Calculated properties

* BaGa [I4/mmm], (100) surface, 11.0 Å film: r2SCAN average nearest-neighbour interatomic distance 2.966 Å, slab thickness d between the centres of the outermost atoms 9.770 Å, minimum atomic pair distance r<sub>min</sub> 2.398 Å
* orthorhombic Pd<sub>5</sub>Sn [Pmmn], lattice parameters set to Pd<sub>5</sub>Al values: r2SCAN average nearest-neighbour interatomic distance 2.733 Å, average nearest-neighbor distance at the 12-coordinate Sn site 2.747 Å
* ZrCoPt<sub>2</sub>, (100) thin film, thickness ≈ 8 Å, indexed as {110} in the underlying tetragonal cell, Ni substituted for the outermost Co: PBEsol average nearest-neighbour interatomic distance 2.663 Å, vertical height h between the lowest and highest atoms 5.786 Å, substituent–host nearest-neighbor distance in the film 2.706 Å
* Mn2FeGa [F-43m], -3% biaxial strain in the (001) plane, other dimensions held: r2SCAN average nearest-neighbour interatomic distance 2.480 Å, minimum distance from Mn to its nearest neighbors 2.480 Å, maximum first-shell Mn–neighbour separation r<sub>max</sub> 2.480 Å
* A15 niobium-germanium [Pm-3n], uniaxial [001] strain of +3%, laterally clamped: r2SCAN average nearest-neighbour interatomic distance 2.634 Å, minimum distance from Nb to its nearest neighbors 2.495 Å, maximum first-shell Nb–neighbour separation r<sub>max</sub> 3.247 Å
* orthorhombic CdHg<sub>4</sub>Te<sub>5</sub> [Imm2], (010) slab, 11.5 Å thick film: r2SCAN average nearest-neighbour interatomic distance 2.798 Å, slab thickness d between the centres of the outermost atoms 9.705 Å, minimum atomic pair distance r<sub>min</sub> 2.777 Å
* rhombohedral InGa<sub>4</sub>NAs<sub>4</sub> [R3m], (11-20) slab, 7.8 Å thick film: r2SCAN average nearest-neighbour interatomic distance 2.289 Å, slab thickness d between the centres of the outermost atoms 6.635 Å, minimum atomic pair distance r<sub>min</sub> 1.851 Å
* hexagonal WHfS<sub>4</sub> [P-6m2], lattice parameters set to WMoS<sub>4</sub> values: r2SCAN+D3(BJ) average nearest-neighbour interatomic distance 2.432 Å, average nearest-neighbor distance at the 6-coordinate Hf site 2.463 Å
* orthorhombic Fr<sub>2</sub>Ni<sub>3</sub>Te<sub>4</sub> [Fmmm], (110) slab, 11.4 Å thick film: r2SCAN average nearest-neighbour interatomic distance 2.768 Å, slab thickness d between the centres of the outermost atoms 10.09 Å, minimum atomic pair distance r<sub>min</sub> 2.315 Å
* triclinic H<sub>3</sub>CdSBr<sub>3</sub> [P1], lattice parameters set to H<sub>3</sub>CdSI<sub>3</sub> values: rev-vdW-DF2 average nearest-neighbour interatomic distance 1.880 Å, average nearest-neighbor distance at the 2-coordinate Br site 2.467 Å
* orthorhombic TiIrCu [Cmcm], lattice parameters set to ZrIrCu values: r2SCAN average nearest-neighbour interatomic distance 2.607 Å, average nearest-neighbor distance at the 15-coordinate Ti site 3.040 Å
* hexagonal Pd<sub>2</sub>NCl [P-6m2], lattice parameters set to Cu<sub>2</sub>NCl values: rev-vdW-DF2 average nearest-neighbour interatomic distance 2.092 Å, average distance from the Pd site to the atoms in its nearest-neighbour shell 2.003 Å